trigonal Ge3Si (No. 156) by r²SCAN+rVV10 => unit cell volume (4 atoms) 87.92 Å³
orthorhombic Ti2P2TeSe (No. 44) by DFT-PBEsol => conventional cell volume 205.7 Å³, number of formula units Z 2
cubic La3Tl (No. 221) by DFT-r2SCAN => volume of the conventional unit cell 130.2 Å³, number of atoms in the cell 4, volume per atom 32.56 Å³
hexagonal Sc6Zr2Ag (No. 189) by DFT-r2SCAN => cell volume 209.4 Å³, number of atoms in the cell 9
monoclinic GaVO3 (No. 12) by r²SCAN+U => unit cell volume 839.2 Å³, number of atoms in the cell 80, volume per atom 10.49 Å³
orthorhombic DyNiGe2 (No. 71) by DFT-r2SCAN => conventional cell volume (32 atoms) 556.8 Å³, volume per atom 17.40 Å³
GeSi5C6 (P31m) by PET-MAD-S 1.6 (machine-learned potential) => unit cell volume 127.5 Å³, number of atoms in the cell 12
tetragonal Ba2MnZn2Sb2O2 (No. 139) by PET-OMat-S (machine-learned potential) => volume of the unit cell (Z = 2) 401.7 Å³